## ordered Mg0.75Hg0.25Te (space group P-43m, no. 215)
r²SCAN+rVV10 results
volume at 300 K: 33.88 Å³/atom
density at 300 K: 4.80 g/cm³
static bulk modulus: 40 GPa
bulk modulus at 0 K: 39 GPa